DFT results

[HISS] C30H20 (P-1): calculated lowest direct bandgap = 2.297 eV
[HSE06] In3GaP3As (Cm, No. 8), (001) biaxial strain, ε = -1.2%: calculated lowest direct bandgap = 1.171 eV, strain energy E_s = 2.779 meV per atom, average in-plane stress (tensile positive) = -1.503 GPa
[PBEsol] Mg4ZnO5 (R-3m): calculated lowest direct bandgap = 3.388 eV
[AK13] hafnium tungstate (P-3m1, No. 164): calculated lowest direct bandgap = 4.338 eV
[HSE06] rubidium mercury telluride Rb2HgTe (Fm-3m, No. 225): calculated lowest direct bandgap = 2.561 eV
[GW (G₀W₀@HSE06)] scandium aluminum nitride Sc2AlN3 (C2/c, No. 15): calculated lowest direct bandgap = 2.990 eV
[DD-RSH-CAM] 3R-tungsten(IV) sulfide, under uniaxial strain of -2.4% in the [1-100] direction: calculated lowest direct bandgap = 2.637 eV [experimental value: unstrained WS2 (3R, R3m): smallest direct gap 2.06 eV (77 K, A exciton transition energy, exciton binding not added)]
[HSE06] gallium aluminum antimonide GaAlSb2 (P3m1, No. 156), under uniaxial strain of -1% in the [0001] direction: calculated lowest direct bandgap = 0.758 eV, strain energy E_s = 1.017 meV per atom, uniaxial stress (tension positive) = -1.129 GPa
[r2SCAN+rVV10] Cu2Ga2Se3S (C2, No. 5), P = 3 GPa: calculated lowest direct bandgap = 0.945 eV [experimental value: CuGaS0.5Se1.5 (alloy, I-42d) at ambient pressure: optical gap 1.67 eV (absorption)]
[rVV10] C3H9In (P42/n): calculated lowest direct bandgap = 3.537 eV
[SCAN+rVV10] lutetium scandium indium nitride LuScIn2N4 (R-3m, No. 166): calculated lowest direct bandgap = 2.162 eV
[HSE06] zinc-blende gallium mononitride (F-43m, No. 216), P = 12 GPa: calculated lowest direct bandgap = 3.450 eV [experimental value: GaN (cubic, F-43m) at ambient pressure: band gap 3.23 eV (300 K)]